At the r2SCAN meta-GGA level, amorphous W–B (79 at.% W and 21 at.% B) (remark: a learned potential made the glass) shows a Kubo–Greenwood electrical resistivity at 300 K of 158 μΩ-cm.